DFT results

r2SCAN meta-GGA gives Mn11Si5 (Pm-3m) a density of states at the Fermi level of 0.54 per eV per atom.